DFT results

* rhombohedral Cu6Zn3As4S12 (R3), (10-11) slab, AsS-terminated, with As beneath, from the bulk band edges: r2SCAN meta-GGA surface ionization energy 5.77 eV
* Sr6Mg7H26 (C2/m), (010) surface, ending in half a plane of Mg2H16 over Sr6Mg5H10, from the bulk band edges: r2SCAN meta-GGA surface ionization energy 5.56 eV
* orthorhombic Ba2HgS3 (Pnma), (100) slab, Ba-terminated, with S (out of HgS), Ba, S, Hg (out of HgS) and S beneath, from the bulk band edges: HSE06 hybrid DFT surface ionization energy 3.46 eV
* fergusonite GdNbO4, (11-1) slab, O-terminated, with Gd beneath, from the bulk band edges: HSE06 hybrid DFT surface ionization energy 6.54 eV